Calculated properties

We ran HSE06 on the (001) facet of Ca3In3Sn2 [No. 63] (film thickness 16.3 Å) (remark: doubtful: it includes the strain energy of another functional's geometry) and found that its surface energy is 0.5 J/m2. We ran r2SCAN+SOC on Zn2Sn2As3P [C2] (remark: The undoped crystal's own electrons and holes change the coefficient by 10 μV/K or more up to 10¹⁸ per cm³ at 600 K and up to 10¹⁹ at 900 K, and the second set's often at heavier doping and lower temperature too. Those values hang on the gap, and on giving electrons and holes the same relaxation time. r2SCAN usually makes a gap too narrow. HSE06 gives these bands a gap of 0.95 eV) and found that its undoped conductivity over relaxation time (best conducting, 300 K) is 3.7e-05 ×10¹⁸ per Ω m s, its undoped conductivity over relaxation time (best conducting, 600 K) is 0.018 ×10¹⁸ per Ω m s, its undoped conductivity over relaxation time (best conducting, 900 K) is 0.18 ×10¹⁸ per Ω m s, its undoped conductivity over relaxation time (second, 300 K) is 3.3e-05 ×10¹⁸ per Ω m s, its undoped conductivity over relaxation time (second, 600 K) is 0.017 ×10¹⁸ per Ω m s and its undoped conductivity over relaxation time (second, 900 K) is 0.17 ×10¹⁸ per Ω m s. When a Mg-for-Er substitution (MgEr) in NdEr3S6 [No. 11] (2e position (0.16, 0.25, 0.59), grown under conditions most conducive to this defect) is calculated with r2SCAN with HSE06 band edges (remark: further charges may be stable), the formation energy with Fermi level at valence band top (charge +1) is 0.99 eV and the formation energy with Fermi level at valence band top (charge -1) is 1.28 eV. When p-type conduction in YCuPb [No. 186] is calculated with HSE06+SOC, the Seebeck coefficient at 900 K (doping 1e+18 per cm³) is -34 μV/K, the Seebeck coefficient at 900 K (doping 1e+19 per cm³) is -34 μV/K, the Seebeck coefficient at 900 K (doping 1e+20 per cm³) is -32 μV/K and the Seebeck coefficient at 900 K (doping 1e+21 per cm³) is 16 μV/K. When TiFe3Cd2 [No. 123] is calculated with PBEsol, the formation energy is 0.1 eV/atom. We ran HSE06 on the (11-20) facet of Mg3Hf2 [No. 166] (film thickness 6.3 Å) and found that its density of states within about 0.2 eV of the Fermi level is 0.517 states/eV per atom. When Na3CdSbSe4 [No. 14] is calculated with HSE06, the calculated least direct gap is 2.80 eV, the calculated band gap with spin-orbit coupling is 2.53 eV and the calculated least direct gap with spin-orbit coupling is 2.72 eV. When Zn3FeInO6 [No. 160] is calculated with r2SCAN+U, the hole mass (in the ab plane) is 1.6 m_e. We ran vdW-DF2 on CdZnHg2STe3 [Amm2] (-2.4% biaxial strain in the (001) plane) and found that its lowest optical phonon at the zone centre (negative if imaginary) is 13.24 cm⁻¹. We ran r2SCAN+rVV10 with HSE06 band edges on SrTiO3 (100) contacted by TaIr3 (100) (remark: this method failed a lab check: a barrier's change between two metals on one substrate) and found that its electron barrier is 0.336 eV and its hole barrier is 3.00 eV. We ran r2SCAN+rVV10 with HSE06 band edges on cubic GeTe (100) deposited on Ba2SnO4 (001), coincidence cell 2 and found that its valence offset (film less substrate) is 2.79 eV and its conduction offset (film less substrate) is -1.35 eV. When TlCeSn2Br8 [No. 10] is calculated with r2SCAN+U, the mean Bader basin volume (Tl) is 32.5 Å³, the mean Bader basin volume (Ce) is 21.4 Å³, the mean Bader basin volume (Sn) is 24.8 Å³ and the mean Bader basin volume (Br) is 41.9 Å³. We ran r2SCAN on La2CuAuAl6 [No. 99] and found that its states at Fermi level with spin-orbit coupling is 0.25 per eV per atom. When Mg7MnO8 [P4/mmm] (+1% uniaxial strain along [110], other dimensions held) is calculated with r2SCAN, the net magnetic moment is 0.3 μB/atom. We ran r2SCAN, of the electrons alone, at long wavelengths on K2MgTe2 [Cmc21] and found that its birefringence is 0.079 and its refractive index is 2.037. We ran HISS on HfPd9Ga2 [No. 123] and found that its calculated band gap is 0.0 eV.